Simulation summary

compound  symmetry  system  functional  remark  result
K₂GeSi₃O₉  P6₃/m, no. 176  -  r²SCAN  -  average Bader charge of K 0.88 e; average Bader charge of Ge 2.69 e; average Bader charge of Si 3.33 e; average Bader charge of O -1.60 e
Fe3Ir  I4/mmm  -  r²SCAN  -  Fe–Fe nearest-neighbor distance 2.53 Å; minimum iron–iridium bond distance d_min 2.53 Å
CsK3U2Te6  C2/m  -  r²SCAN+rVV10  -  calculated Eg (with SOC) 0.08 eV
CaAl2Si6O16  P1  -  r²SCAN  signs depend on the cell's orientation  r22 Pockels coefficient -0.87 pm/V; r31 Pockels coefficient -0.77 pm/V; r32 Pockels coefficient -0.49 pm/V; r13 Pockels coefficient 0.41 pm/V; r41 Pockels coefficient 0.20 pm/V; r51 Pockels coefficient 0.20 pm/V
NiPdAuSn  F-43m  119Sn Mössbauer spectrum  r²SCAN  -  chemical isomer shift of tin relative to SnO₂ or CaSnO₃ 1.49 mm/s; Sn Mössbauer ΔEQ 0.00 mm/s
intermetallic BaPt  P6₃/mmc, no. 194  -  r²SCAN+rVV10  -  γ (most stable face and termination) 0.66 J m-2; Φ (lowest-energy face, lowest-energy termination) 2.45 eV
Ba3(PSe4)(PO4)  P-1  -  r²SCAN+rVV10  -  atomic volume 22.5 Å³/atom
orthorhombic Bi₂SiO₅(100)/cubic Cu₃NbSe₄(110) interface  -  -  r²SCAN+rVV10  -  work of separation 0.85 J m-2; shortest nearest-neighbor distance across the interface 1.86 Å; interfacial dipole -0.12 eV